First-principles data

Calculations on Pb2RuBiO6 (P21/c, #14) with PBEsol (remark: not the ground state) yield a total magnetic moment of 2.68 μB per formula unit. Calculations on zinc thioaluminate (ZnAl2S4) (I-4, #82) with r2SCAN yield a total magnetic moment of 0.00 μB per formula unit. With r2SCAN+rVV10, we obtain for KZr2Se3S (Cmcm, #63) a total magnetic moment of 0.47 μB per formula unit. Calculations on antifluorite rubidium oxide with HSE06 yield a total magnetic moment of 0.00 μB per formula unit. With r2SCAN, we obtain for Sc8OsAu2 (C2/m, #12) a total magnetic moment of 0.00 μB per formula unit. Calculations on Mn3Co (Pmmm, #47) with PBEsol+SOC yield a total magnetic moment of 0.00 μB per formula unit. With r2SCAN, we obtain for Li3Pd2H3 (P63/mmc) a total magnetic moment of 0.00 μB per formula unit. Calculations on CrLi8 (I4/mmm) with HSEsol (remark: another spin order may be lower) yield a total magnetic moment of 5.11 μB per formula unit. Calculations on CsCu2I3 (F-43m, #216) with r2SCAN+rVV10 yield a total magnetic moment of 0.00 μB per formula unit. Calculations on Pd4B (Pm, #6) with r2SCAN yield a total magnetic moment of 0.00 μB per formula unit. Calculations on Cs3NaPb4 (Cmcm, #63) with r2SCAN yield a total magnetic moment of 0.00 μB per formula unit. With PBEsol, we obtain for CoPd3 (C2/m, #12) (remark: another spin order may be lower) a total magnetic moment of 2.91 μB per formula unit. Calculations on Ag2CoBr4 (I-42m, #121) with PBEsol+U (remark: other calculations of this phase find no net moment) yield a total magnetic moment of 3.00 μB per formula unit. With r2SCAN+rVV10, we obtain for BaMnCuP2 (I-4m2, #119) a total magnetic moment of 4.0 μB per formula unit. With optB86b-vdW, we obtain for SnP2F2 (Pm) a total magnetic moment of 0.00 μB per formula unit. With r2SCAN+rVV10, we obtain for BaTe2O6 (Cmcm, #63) a total magnetic moment of 0.00 μB per formula unit. With PBEsol, we obtain for Ti2CrPt (Ama2, #40) (remark: not the ground state) a total magnetic moment of 0.79 μB per formula unit. With r2SCAN, we obtain for Rb3NbO2(O2)2 (P1, #1) a total magnetic moment of 0.00 μB per formula unit. Calculations on Si2O(SO4)3 (Ia-3, #206) with r2SCAN yield a total magnetic moment of 0.00 μB per formula unit. With PBE+U, we obtain for SrB2CrO6 (P-1, #2) a total magnetic moment of 2.0 μB per formula unit. With r2SCAN+U, we obtain for RbBa2VF8 (P2/m, #10) a total magnetic moment of 2.00 μB per formula unit. With r2SCAN, we obtain for CaAg2O4 (I41/a, #88) a total magnetic moment of 0.00 μB per formula unit. With r2SCAN, we obtain for YNi2Ga2 (I4/mmm, #139) a total magnetic moment of 0.00 μB per formula unit. Calculations on SrGeTe3 (R-3, #148) with r2SCAN+rVV10 yield a total magnetic moment of 0.00 μB per formula unit.